Calculated properties

Cs2ThI2Br4 (I4/mmm)
functional: hybrid DFT (HSE06)
theoretical minimum vertical gap between the valence and conduction bands: 4.48 eV
theoretical band-gap energy (incl. SOC): 4.19 eV
theoretical min. direct gap (incl. SOC): 4.19 eV

FeSr2F6 (P21/c)
functional: r²SCAN+U shifted to the HSE06 gap
n at 589 nm along the indicatrix axis 22° from the crystallographic c axis: 1.49
n (λ = 589 nm, E at 55° to a): 1.51
b-axis refractive index at 589 nm: 1.51

MnCoPd2Cu8 (I4mm), on the lattice of MnCoPd2Ni8
functional: hybrid DFT (HSE06)
DOS within ~0.4 eV of E_F: 0.262 states/eV per atom
DOS spin polarization near E_F: -19.19 %
highest spin moment of any atom: 4.095 Bohr magnetons

BaAu4Sn (C2/m)
functional: DFT (r2SCAN)
electron occupation of the 5p subshell per tin atom: 3.0
mean energy of the filled tin 5p states measured from the Fermi level: -3.34 eV

CuMgP (Pnma)
functional: DFT (r2SCAN)
thermal pressure coefficient along the a axis at 300 K: 5.4 MPa/K
compressive thermal stress along b per unit temperature rise in a fixed cell at 300 K: 5.1 MPa/K
thermal pressure slope ∂P_th/∂T along c at 300 K: 5.1 MPa/K

SrMoP2O8 (C2/m)
functional: r²SCAN+U
theoretical minimum vertical gap between the valence and conduction bands: 1.80 eV
theoretical band-gap energy (incl. SOC): 1.77 eV

AcLiNI (R3m)
functional: r²SCAN+rVV10
electron effective mass for density of states calculations: 0.30 m_e
effective conduction band density of states (300 K): 4.2e+18 cm⁻³
CB1–CB2 separation: 2.31 eV
hole effective mass m_p*: 1.4 m_e
valence band DOS mass: 4.5 m_e
300 K effective density of valence-band states N_V: 2.4e+20 cm⁻³

Hf2MnPt9 (P4/mmm)
functional: DFT (r2SCAN)
absolute value of the spin moment μ_S at the Mn site (SOC included): 4.20 Bohr magnetons